Computed values

In experiments on unstrained GaN (hexagonal, P63mc), the band gap is 3.4 eV. LDA predicts that wurtzite gallium(III) nitride (-3% [0001] uniaxial strain) has a calculated bandgap of 2.22 eV.
r2SCAN+rVV10 predicts that scandium bismuthide (ScBi) (space group P6_3/mmc, hexagonal) has a density ρ of 7.73 g/cm3, an atomization energy per atom of 4.24 eV per atom and a DOS(EF) of 0.20 per eV per atom.
PBEsol gives ScGaN2 (space group P3m1) (at 10 GPa) a lowest Γ-point phonon frequency excluding acoustic modes (imaginary reported as negative) of 146.8 cm^-1, an average lattice thermal conductivity at room temperature of 37.81 W m⁻¹ K⁻¹, a phonon thermal conductivity κph in the plane normal to c at room temperature of 42.57 W m⁻¹ K⁻¹, a lattice thermal conductivity parallel to c (300 K) of 28.31 W m⁻¹ K⁻¹ and an orientation-averaged phonon thermal conductivity at room temperature for isotopically pure material of 38.58 W m⁻¹ K⁻¹.
r2SCAN with the coupling to phonons predicts that NaAu4Hg (space group F-43m) has an electronic heat capacity coefficient γel (r2SCAN functional) of 4.35 mJ/(mol K²).